DFT results

Compound; Space group; System; Method; Result
vanadium on a SiGe(001) substrate; -; -; r2SCAN with HSE06 band edges; "n-type barrier height 0.62 eV; p-type barrier height 0.42 eV"
thiospinel MgCr2S4; -; -; r2SCAN+rVV10; "crystal density 3.26 g/cm^3; formation energy ΔE_cp relative to the most competing phases -12 meV atom⁻¹; atomisation energy per atom 4.34 eV atom⁻¹"
YNi2P2; I4/mmm; -; DFT-r2SCAN; maximum phonon energy 48 meV
SbSe; Imm2; p-type carriers; HSE06 + spin-orbit coupling; "Seebeck coefficient at 600 K and a carrier concentration of 1e+18 cm⁻³ 28 μV/K; Seebeck coefficient at 600 K and a carrier concentration of 1e+19 cm⁻³ 74 μV/K; Seebeck coefficient at 600 K and a carrier concentration of 1e+20 cm⁻³ 126 μV/K; Seebeck coefficient at 600 K and a carrier concentration of 1e+21 cm⁻³ 64 μV/K"
scheelite-type RbIO4; -; H in an interstitial position (H_{i}); r2SCAN with HSE06 band edges; "N_unpaired (q = +1) 0.00; N_unpaired (q = 0) 1; N_unpaired (q = -1) 0.00"
Y3.833Sc2.167WO12; R-3; chemically disordered alloy; DFT-r2SCAN; "mean Y–O NN distance 2.28 Å; mean Sc–O NN distance 2.17 Å"
Sr5Bi3F; I4/mcm; -; r2SCAN+rVV10 shifted to the HSE06 gap; "refractive index n (λ → ∞) 3.25; high-frequency dielectric constant 10.6; index of refraction at 589 nm 3.88; optical birefringence (λ → ∞) 0.169; double refraction for 589 nm light 0.186; direct absorption onset at α = 1 μm⁻¹ 0.78 eV"
Na2TlIrF8; Cmmm; -; r2SCAN shifted to the HSE06 gap; "calculated optical absorption onset relative to E_g 0.10 eV; direct absorption onset at α = 10 μm⁻¹ 2.35 eV; direct absorption coefficient at 589 nm 1.4 per μm; ideal solar cell efficiency for a 0.5 μm thick absorber with direct absorption only 22.2 %"